Calculations on the (111) surface of Ca6Sn2O (Fm-3m) (5.6 Å film) with DFT (PBEsol) yield a surface energy σ of 0.83 J/m2.
With r²SCAN+rVV10, we obtain for Y2GeTe4 (Imma) a magnetic moment of 0.00 Bohr magnetons per atom.
Calculations on krausite (KFe(SO₄)₂·H₂O) with r²SCAN+U yield a C46 of 10.4 GPa.
Calculations on Ga₂Se₂Te (I4₁md) with DFT (PBEsol) (remark: without LO-TO splitting) yield an ω_max(Γ) of 283 cm^-1.
With DFT (r2SCAN), we obtain for Sc₃Rh₃GeAs₂ (P6̄2m) a distance between the nearest rhodium and germanium atoms of 2.52 Å, a distance between the nearest rhodium and arsenic atoms of 2.56 Å and a distance between the nearest scandium and arsenic atoms of 2.77 Å.
Calculations on InGa₃S₄ (R3m) (at 4 GPa) with r²SCAN+D3(BJ) yield a hole effective mass (harmonic mean over directions) of 0.372 mₑ.
With r²SCAN+rVV10 and r²SCAN, we obtain for As₂Te₃O₁₁ (P1̄) a mean longitudinal optical phonon energy of 58 meV.
Calculations on monoclinic strontium aluminate with DFT (r2SCAN) yield a G of 49 GPa and a modulus of elasticity of 123 GPa.
With DFT (PBEsol), we obtain for a neutral Mg_Ag center (8-fold site) in Mg₄Au₂Ag₃ (P3̄m1) (simulation box of 36 atoms) an average DOS within approximately ±0.4 eV of the Fermi level of 0.267 states/eV per atom.
With hybrid DFT (HSE06), we obtain for Nb₃V₃IrAu (R3) an average DOS within approximately ±0.4 eV of the Fermi level of 0.768 states/eV per atom, a G_VRH of 96.51 GPa, a polycrystalline Young's modulus (Hill) of 253.2 GPa, a frequency of the highest optical mode at Γ in the computed cell of 290.2 cm^-1, a mixing energy relative to V₆IrAu and Nb₆IrAu in the Pm3̄ structure of 46.40 meV/atom and a Poisson's ratio (Hill) of 0.312.
With r²SCAN+rVV10, we obtain for Sr₂ZnAs₂ (Ibam) a maximum phonon wavenumber of 224 cm^-1, a frequency of the highest longitudinal optical (LO) mode at the Γ point of 219 cm^-1, an average phonon frequency ⟨ω⟩ of 127 cm^-1, a Debye temperature Θ_D based on the mean phonon frequency ⟨ω⟩ of 244 K, a maximum phonon gap of 0 cm^-1 and a zero-point energy (ZPE) of 23.7 meV/atom.
With r²SCAN+rVV10, we obtain for Pb2MgSnCl8 (P2/m) an energy above hull (E_hull) of 76 meV/atom, an atomisation energy per atom of 3.35 eV per atom, a density of 4.10 g/cm3 and a heat of formation with spin-orbit effects included of -1.462 eV per atom.
With r²SCAN with HSE06 band edges, we obtain for O vacancy in CaTiTeO6 (P312) (in the growth that favours it most) (remark: further charges may be stable) a formation energy ΔE_f with the Fermi level at the center of the bandgap of 1.67 eV.
With DFT (r2SCAN), we obtain for NiTiVS₄ (Cm) an average Bader charge of Ni of 0.81 e, an average Bader charge of Ti of 1.77 e, an average Bader charge of V of 1.44 e and an average Bader charge of S of -1.00 e.
With r²SCAN+SOC, we obtain for LaMnFeC2 (I-4m2) a magnetic anisotropy energy density of 1.52 MJ/m³, an E_MCA of 0.30 meV per magnetic atom, a μ₀H_K of 7.7 T, a dimensionless magnetic hardness (κ) of 2.78, a theoretical (BH)_max of 49 kJ/m³ and a magnetization due to electron spin of 0.50 T.
Calculations on La₄YAu₅ (P4/mmm) with DFT (r2SCAN) (remark: metallic, and in good metals electrons carry most of the heat) yield a B/G of 3.55, a longitudinal acoustic velocity of 3.16 km s⁻¹, a transverse elastic wave velocity v_t of 1.43 km s⁻¹, an average elastic wave velocity v_m of 1.61 km s⁻¹, a T_Debye of 162 K and a κ_ph,min of 0.38 W/m·K.
With DFT (r2SCAN), we obtain for a Zn_Cu center in BaLaCuO₄ (I4mm) (substitution level 1/5) a substitutional energy of -1.19 eV.
With DFT (r2SCAN), we obtain for Ag2CuAsSe4 (Fmm2) (remark: doubtful: it includes the strain energy of another functional's geometry) a ΔE relative to the I4̄ configuration of 32.20 meV/atom.
Calculations on ScInS2 (R-3m) with DFT (r2SCAN) yield a V_zz(Sc) of 0.25 ×10²¹ V/m², a (V_xx − V_yy)/V_zz at the Sc site of 0.00, an absolute value of the nuclear quadrupole coupling constant of scandium of 1.36 MHz, a highest Sc NQR frequency of 0.291 MHz, a V_zz(In) of -3.06 ×10²¹ V/m² and a (V_xx − V_yy)/V_zz at the In site of 0.00.
Calculations on GdSi2 on CdSe(0001) with DFT (r2SCAN) yield an interfacial energy σ of -1.10 J/m2.
With DFT (r2SCAN), we obtain for LaRhIrGa₂ (I4̄m2) an Ir 5d PDOS per atom integrated over occupied states of 8.0, an occupied Ir 5d band center relative to the Fermi level of -2.69 eV, a Ga 4s PDOS per atom integrated over occupied states of 1.1, an occupied Ga 4s band center relative to the Fermi level of -7.08 eV, a Ga 4p PDOS per atom integrated over occupied states of 2.1 and an occupied Ga 4p band center relative to the Fermi level of -3.02 eV.
Calculations on SnC (tin carbide) (P4₂/mnm) with B1WC yield a calculated smallest direct gap of 1.857 eV.
With r²SCAN+U, we obtain for MgNiP₂O₇ (P1̄) a C45 of -16.2 GPa, a C46 of 3.3 GPa and a C56 of -4.6 GPa.
Calculations on n-type carriers in Mg₃BN₃ (magnesium boron nitride) (P4/mmm) with HSE06+SOC yield a max. power factor/τ (T = 300 K) of 2.5 ×10¹⁰ W/(m K² s), a max. power factor/τ (T = 600 K) of 7.0 ×10¹⁰ W/(m K² s) and a max. power factor/τ (T = 900 K) of 13 ×10¹⁰ W/(m K² s).